Simulation summary

crystal; symmetry; case; theory; remark; result; observed
paramontroseite vanadium(IV) oxide (VO2); -; -; PBEsol+DMFT; -; Sommerfeld parameter γ 27.462 mJ/(mol K²); -
hexagonal Sc2Cu3Al; P63/mmc, no. 194; -; r2SCAN; -; "energy above the convex hull 2 meV atom⁻¹; E_coh 4.27 eV per atom; total DOS at the Fermi energy 0.60 per eV per atom; Sommerfeld parameter γ from the bare DOS at E_F 8.52 mJ/(mol K²); ρ_calc 5.52 g cm⁻³"; -
CuO; I4/m; -; r2SCAN; -; "50 K vibrational entropy 2.6 J/(mol K); 100 K vibrational entropy 10.6 J/(mol K); 200 K vibrational entropy 27.6 J/(mol K); 298 K vibrational entropy 42.2 J/(mol K); 600 K vibrational entropy 73.0 J/(mol K); 1000 K vibrational entropy 97.6 J/(mol K)"; CuO (tenorite, C2/c): standard entropy 43 J/(mol K) (298 K)
CePuMg2Hg4; R-3m; -; r2SCAN; -; "energy above the convex hull 0.0 meV atom⁻¹; E_coh 2.00 eV per atom; total DOS at the Fermi energy 0.67 per eV per atom; Sommerfeld parameter γ from the bare DOS at E_F 12.56 mJ/(mol K²); ρ_calc 10.61 g cm⁻³; ΔE_f with SOC -0.480 eV per atom"; -
tetragonal CuCd2GaSe4; I-42m, no. 121; -; r2SCAN+rVV10; -; "molar heat capacity at constant volume at 50 K 78.4 J/(mol K); molar heat capacity at constant volume at 100 K 140.8 J/(mol K); molar heat capacity at constant volume at 200 K 180.8 J/(mol K); molar heat capacity at constant volume at 298 K 190.4 J/(mol K); molar heat capacity at constant volume at 600 K 197.6 J/(mol K); molar heat capacity at constant volume at 1000 K 198.4 J/(mol K)"; -
cubic WRu2Zn; Fm-3m, no. 225; at 10 GPa; PBEsol+DMFT; -; Sommerfeld parameter γ 1.388 mJ/(mol K²); -
famatinite-type Cu3SbSe4; -; -; r2SCAN; -; "molar heat capacity at constant volume at 50 K 78.4 J/(mol K); molar heat capacity at constant volume at 100 K 144.0 J/(mol K); molar heat capacity at constant volume at 200 K 182.4 J/(mol K); molar heat capacity at constant volume at 298 K 191.2 J/(mol K); molar heat capacity at constant volume at 600 K 197.6 J/(mol K); molar heat capacity at constant volume at 1000 K 199.2 J/(mol K)"; heat capacity 201 J/(mol K) (298 K)
amorphous hafnium zirconium aluminum oxynitride (Zr/(Hf+Zr+Al) = 0.32, Al/(Hf+Zr+Al) = 0.12, N/(N+O) = 0.11); -; -; r2SCAN+rVV10; a learned potential made the glass; "phonon contribution to the entropy at room temperature 2.32 k_B per atom; zero-point vibrational energy (ZPVE) 70.2 meV atom⁻¹"; -
monoclinic Sr2BiScO6; P21/c, no. 14; -; r2SCAN; -; "50 K vibrational entropy 17 J/(mol K); 100 K vibrational entropy 63 J/(mol K); 200 K vibrational entropy 157 J/(mol K); 298 K vibrational entropy 233 J/(mol K); 600 K vibrational entropy 389 J/(mol K); 1000 K vibrational entropy 512 J/(mol K)"; -
Ir6ZnAl5; Cmmm; -; r2SCAN; -; "energy above the convex hull 0.0 meV atom⁻¹; E_coh 6.13 eV per atom; total DOS at the Fermi energy 0.10 per eV per atom; Sommerfeld parameter γ from the bare DOS at E_F 3.0 mJ/(mol K²); ρ_calc 13.98 g cm⁻³; ΔE_f with SOC -0.921 eV per atom"; -
GaRhO3; R-3; -; r2SCAN; -; "molar heat capacity at constant volume at 50 K 8.0 J/(mol K); molar heat capacity at constant volume at 100 K 29.5 J/(mol K); molar heat capacity at constant volume at 200 K 68.5 J/(mol K); molar heat capacity at constant volume at 298 K 91.0 J/(mol K); molar heat capacity at constant volume at 600 K 114.5 J/(mol K); molar heat capacity at constant volume at 1000 K 121.0 J/(mol K)"; -
CoCu8; I4/mmm; -; PBEsol+DMFT; -; Sommerfeld parameter γ 35.820 mJ/(mol K²); -
monoclinic Ni10HgAu; C2/m, no. 12; -; PBEsol+DMFT; -; Sommerfeld parameter γ 234.0 mJ/(mol K²); -
amorphous Si82Al10Ba8 oxynitride with 69% N; -; -; r2SCAN+rVV10; a learned potential made the glass; "phonon contribution to the entropy at room temperature 1.48 k_B per atom; zero-point vibrational energy (ZPVE) 104 meV atom⁻¹"; -
orthorhombic CaLaPt; Amm2, no. 38; -; r2SCAN; -; "energy above the convex hull 71 meV atom⁻¹; E_coh 4.71 eV per atom; total DOS at the Fermi energy 0.76 per eV per atom; Sommerfeld parameter γ from the bare DOS at E_F 5.40 mJ/(mol K²); ρ_calc 6.59 g cm⁻³; ΔE_f with SOC -0.786 eV per atom"; -
rhombohedral V3W3Ge2; R32, no. 155; -; r2SCAN; -; "energy above the convex hull 32 meV atom⁻¹; E_coh 5.93 eV per atom; total DOS at the Fermi energy 0.38 per eV per atom; Sommerfeld parameter γ from the bare DOS at E_F 7.28 mJ/(mol K²); ρ_calc 12.42 g cm⁻³; ΔE_f with SOC -0.208 eV per atom"; -